{"compound": "CaZnAl", "space_group": "#62", "method": "r2SCAN", "reflection dip wavelength λ_dip [nm]": 410, "reflectance at the dip [%]": 53}
{"compound": "Sc3SnS6", "space_group": "#148", "method": "r2SCAN", "ratio of bulk modulus to shear modulus": 2.43, "compressional wave velocity [km s⁻¹]": 5.81, "shear-wave speed cs [km s⁻¹]": 2.99, "average acoustic velocity [km s⁻¹]": 3.35, "ΘD [K]": 354, "κL,min [W/(m·K)]": 0.83}
{"compound": "Ba2Sr2Zn3Si5", "space_group": "#187", "method": "r2SCAN", "average volume per atom [Å³ per atom]": 25.0}
{"compound": "CaPd5Si2", "space_group": "#71", "method": "r2SCAN", "absorptive part of the interband relative permittivity at 3 eV": 9.0, "absorptive part of the interband relative permittivity at 5 eV": 4.9}